DFT results

| Crystal | Symmetry | Theory | Result |
|---|---|---|---|
| CuBaSF | P4/nmm, No. 129 | HSE06 | cell volume V 153.5 Å³; number of formula units Z 2; volume per atom 19.19 Å³ |
| Be4Se3O | P-43m, No. 215 | AM05 | cell volume V 111.9 Å³; number of atoms in the cell 8 |
| calcium cadmium germanide CaCdGe | P4/nmm, No. 129 | PBEsol | cell volume V 138.0 Å³; number of formula units Z 2; volume per atom 23.01 Å³ |
| PdRb2SSe | Cm, No. 8 | HSE06 | cell volume V 1130 Å³; number of atoms in the cell 40; volume per atom 28.25 Å³ |
| alpha-B2O3 | - | r2SCAN | cell volume V (15 atoms) 137.1 Å³; volume per atom 9.140 Å³ |
| Pd-Ni-Cu compound PdNiCu3 | C2/c, No. 15 | MACE-MPA-0 (machine-learned potential) | cell volume V 250.5 Å³; number of formula units Z 4; volume per atom 12.53 Å³ |
| K2BiSbS4 | C2/m | PBEsol | cell volume V (Z = 2) 416.1 Å³ |
| Hg3Pb3S2Te4 | P4mm, No. 99 | PBEsol | cell volume V (12 atoms) 341.5 Å³; volume per atom 28.46 Å³ |
| H-phase Ti2CS | - | revTPSS | cell volume V 98.72 Å³; number of atoms in the cell 8 |
| Ti-Rh-Cu compound TiRhCu | I4mm, No. 107 | MACE-MPA-0 (machine-learned potential) | cell volume V (Z = 2) 84.64 Å³; volume per atom 14.11 Å³ |
| cesium manganese palladium chloride Cs2MnPdCl6 | P4/mmm, No. 123 | r²SCAN+U | cell volume V (Z = 1) 262.4 Å³ |
| titanium palladium silicide Ti7PdSi8 | Pm, No. 6 | PBEsol | cell volume V (16 atoms) 232.1 Å³ |